Calculated properties

crystal, space group, method, result
BaCo₂B₂, "I4/mmm, #139", r²SCAN, unit cell volume (Z = 2) 149.2 Å³
K₂NaCu₂Br₆, "C2/m, #12", r2SCAN+rVV10, volume of the conventional unit cell 664.0 Å³; number of formula units Z 2